DFT results

VCuSb [I4/mmm] by DFT-r2SCAN → magnetic moment 0.00 μB/atom
NiTi2O10P2 [#14], at a temperature of 600 K by r2SCAN+U → median free path (heat carriers) 14 nm, median speed (heat carriers) 3.7 km/s, median lifetime (heat carriers) 3.6 ps